AlVO4 [P-1], conduction electrons by r2SCAN + spin-orbit coupling (remark: The electrons are so heavy that they may hop rather than move in bands, which the calculation assumes) → thermoelectric power (TEP) at 300 K with doping of 1e+18 per cubic centimetre -811 uV/K, thermoelectric power (TEP) at 300 K with doping of 1e+19 per cubic centimetre -612 uV/K, thermoelectric power (TEP) at 300 K with doping of 1e+20 per cubic centimetre -414 uV/K, thermoelectric power (TEP) at 300 K with doping of 1e+21 per cubic centimetre -217 uV/K
Hg3Zn3Se4Te2 [P3m1] by DFT-PBEsol → cell volume per atom 27.5 Å³ per atom
NbFeGe [Amm2], (011) slab, terminated by half a plane of Fe over Ge by DFT-r2SCAN → workfunction 4.30 eV
Sr3MoN4 [Pmn21] by DFT-r2SCAN → dE_g/dP 31.6 meV/GPa, theoretical band gap volume deformation potential -2.32 eV, bulk modulus 73.3 GPa
Zr4Pt [I4/mmm] by DFT-r2SCAN → σ_abs/V for a small spherical nanoparticle in water at λ = 400–700 nm 15 μm²/μm³, σ_abs/V for a small spherical nanoparticle in water at λ = 700–1350 nm 4.2 μm²/μm³
BaNi2P2 [I4/mmm] by optPBE-vdW → density of states within about 0.2 eV of the Fermi energy 0.752 states/eV per atom
Gd2MgGe2 [P4/mbm] by DFT-r2SCAN → ε_2 at 3 eV excluding the intraband (Drude) term 15, ε_2 at 5 eV excluding the intraband (Drude) term 9.3
Hg3STe2 [Imm2] by Stillinger-Weber (force field) → cell volume per atom 30.5 Å³ per atom